Computed values

GaAs(110) (F-43m)/TiS3(001) (P21/m) by r²SCAN+rVV10 -> ideal work of separation 0.25 J/m2, shortest interatomic distance across the interface 3.41 Å, interface dipole potential step ΔV -0.06 eV
Cu2C3N3H3I2 (space group Cmc21, no. 36), holes by r²SCAN with spin–orbit coupling (remark: The undoped crystal's own electrons and holes change the coefficient by 10 μV/K or more up to 10¹⁹ per cm³ at 900 K, and the second set's often at heavier doping and lower temperature too. Those values hang on the gap, and on giving electrons and holes the same relaxation time. r2SCAN usually makes a gap too narrow. HSE06 gives these bands a gap of 2.00 eV) -> S (900 K, doping 1e+18 cm⁻³) 459 uV/K, S (900 K, doping 1e+19 cm⁻³) 554 uV/K, S (900 K, doping 1e+20 cm⁻³) 369 uV/K, S (900 K, doping 1e+21 cm⁻³) 176 uV/K
Ca2BiNbO6 (space group Cmc21, no. 36) by r2SCAN (remark: signs depend on the cell's orientation) -> lattice-mediated part of the Pockels coefficient r23 1.72 pm/V, lattice-mediated part of the Pockels coefficient r13 1.26 pm/V, lattice-mediated part of the Pockels coefficient r33 -0.83 pm/V, lattice-mediated part of the Pockels coefficient r42 0.57 pm/V, lattice-mediated part of the Pockels coefficient r51 -0.07 pm/V
IrP4 (space group P21/c, no. 14) by r2SCAN -> computed band gap with SOC 0.00 eV
Na2GeBr4 (space group Cmmm, no. 65) by PBEsol -> elastic Debye temperature θ_D 167.4 K
Cu4AuZn (space group P21/m, no. 11) by r2SCAN -> number of electrons in occupied 3d states per Cu atom 9.8, occupied Cu 3d band centre relative to E_F -2.95 eV, number of electrons in occupied 5d states per Au atom 9.7, occupied Au 5d band centre relative to E_F -5.25 eV, number of electrons in occupied 3d states per Zn atom 10, occupied Zn 3d band centre relative to E_F -7.70 eV
Ti2Co3CuGa2 (space group P42/mcm) by PBEsol -> volumetric mass density 8.08 g/cm^3, signed distance to the hull of all other phases (positive above) 20 meV/atom, Fermi-level density of states 0.52 per eV per atom
BaZn2(AsO4)2 (space group P21/c, no. 14), N substitutional on O (N_O), 4e site (0.24, 0.08, 0.82) by r²SCAN with HSE06 band edges -> ε(0/+) − E_v 1.04 eV, E_c − ε(0/+) 4.16 eV, ε(-/0) − E_v 2.81 eV, E_c − ε(-/0) 2.38 eV
BaMg2(PO4)2 (space group P-3), (10-11) surface by r2SCAN -> surface energy 0.50 J/m2
C8H6AgF6N4P (space group Fdd2, no. 43) by r²SCAN+rVV10 -> volumetric mass density 2.43 g/cm^3
CdSnAsP (space group I212121, no. 24) by PBEsol -> DOS near E_F (about ±0.4 eV) 0.091 states/eV per atom, mixing energy relative to CdSnAs2 and CdSnP2 in the P-4m2 structure 1.368 meV/atom
TlBa2SbO6 (space group Fm-3m, no. 225) by r²SCAN with spin–orbit coupling (remark: The undoped crystal's own electrons and holes change the coefficient by 10 μV/K or more up to 10¹⁹ per cm³ at 300 K, up to 10²⁰ at 600 K and up to 10²¹ at 900 K, and the second set's often at heavier doping and lower temperature too. Those values, of which some even have their sign reversed, hang on the gap, and on giving electrons and holes the same relaxation time. r2SCAN usually makes a gap too narrow. HSE06 gives these bands a gap of 1.10 eV) -> intrinsic Seebeck coefficient at 300 K -275 uV/K, intrinsic Seebeck coefficient at 600 K -135 uV/K, intrinsic Seebeck coefficient at 900 K -105 uV/K
ordered Sn0.5Ge0.5O2 (space group Cmmm, no. 65), -1.2% (100) biaxial strain by mBEEF -> computed minimum direct energy gap 1.867 eV
BaBi2O5 (space group Cmcm, no. 63) by r2SCAN (remark: metallic, and in good metals electrons carry most of the heat) -> B/G ratio 3.76, v_l 4.24 km/s, transverse elastic wave velocity v_t 1.88 km/s, average speed of sound 2.12 km/s, Debye temperature (Θ_D) 242 K, lower limit of lattice thermal conductivity 0.66 W/(m K)
MnTe (space group Cmc21, no. 36), uniaxially strained by +0.8% along [100] by PBEsol+SOC -> total magnetic moment per atom 0.00 μB per atom
Sr2Pd6GeBi (space group C2/m, no. 12) by r2SCAN -> number of electrons in occupied 4d states per Pd atom 9.5, occupied Pd 4d band centre relative to E_F -2.75 eV, number of electrons in occupied 4s states per Ge atom 1.4, occupied Ge 4s band centre relative to E_F -9.30 eV, number of electrons in occupied 4p states per Ge atom 2.9, occupied Ge 4p band centre relative to E_F -3.32 eV